{"formula": "ZnMn2S4", "sg": "Fd-3m", "xc": "DFT-r2SCAN", "principal EFG component V_zz at the Zn site [×10²¹ V/m²]": 0.00, "principal EFG component V_zz at the Mn site [×10²¹ V/m²]": 0.14, "EFG asymmetry parameter η at the Mn site": 0.00, "absolute value of eQV_zz/h at the manganese nucleus [MHz]": 1.11, "highest nuclear quadrupole resonance frequency of manganese [MHz]": 0.333, "principal EFG component V_zz at the S site [×10²¹ V/m²]": 1.73}